{"compound": "cubic CdRbF3", "method": "r²SCAN, of the electrons alone, at long wavelengths", "refractive index": 1.517, "Δn": 0.000}
{"compound": "hexagonal TiRb2F6", "space_group": "P63mc", "method": "r²SCAN, of the electrons alone, at long wavelengths", "refractive index": 1.483, "Δn": 0.016}
{"compound": "SrPbO2", "space_group": "R-3m", "method": "r²SCAN, of the electrons alone, at long wavelengths", "refractive index": 2.344, "Δn": 0.154}
{"compound": "NaBF4", "space_group": "I41/a", "method": "r²SCAN, of the electrons alone, at long wavelengths", "refractive index": 1.350, "Δn": 0.001, "lab value": "NaBF4 (ferruccite): refractive index = 1.3012 (at 589 nm, orthorhombic)"}
{"compound": "Rb2HfF6", "space_group": "P-3m1", "method": "r²SCAN, of the electrons alone, at long wavelengths", "refractive index": 1.460, "Δn": 0.017}
{"compound": "KNa2B3O6", "space_group": "P21/c", "method": "r²SCAN, of the electrons alone, at long wavelengths", "refractive index": 1.529, "Δn": 0.105}
{"compound": "rhombohedral BaAl2O7B2", "space_group": "R32", "method": "PBEsol, of the electrons alone, at long wavelengths", "refractive index": 1.594, "Δn": 0.085}
{"compound": "RbAgBi2O4", "space_group": "P-3m1", "method": "r²SCAN, of the electrons alone, at long wavelengths", "refractive index": 2.342, "Δn": 0.390}
{"compound": "monoclinic Zr2NaN3", "space_group": "C2/m", "method": "r²SCAN, of the electrons alone", "refractive index": 2.995, "Δn": 0.102}
{"compound": "cubic TaKO3", "space_group": "Pm-3m", "method": "r²SCAN, of the electrons alone, at long wavelengths", "refractive index": 2.215, "Δn": 0.000, "lab value": "refractive index = 2.24 (cubic perovskite, at 633 nm, 298 K)"}
{"compound": "Ga6S7", "space_group": "P-3m1", "method": "r²SCAN, of the electrons alone, at long wavelengths", "refractive index": 2.378, "Δn": 0.381}
{"compound": "orthorhombic CeBaO3", "space_group": "Pnma", "method": "r²SCAN, of the electrons alone, at long wavelengths", "refractive index": 2.220, "Δn": 0.019}
{"compound": "monoclinic WOBr3", "space_group": "P21/c", "method": "r²SCAN, of the electrons alone, at long wavelengths", "refractive index": 2.331, "Δn": 0.412}
{"compound": "Ba(SCN)2", "space_group": "Pnnm", "method": "PBEsol, of the electrons alone, at long wavelengths", "refractive index": 1.820, "Δn": 0.556}
{"compound": "hexagonal Sb3O6B", "space_group": "P63/m", "method": "r²SCAN, of the electrons alone, at long wavelengths", "refractive index": 1.775, "Δn": 0.225}
{"compound": "monoclinic SnLi2GeO4", "space_group": "C2", "method": "r²SCAN, of the electrons alone, at long wavelengths", "refractive index": 2.045, "Δn": 0.140}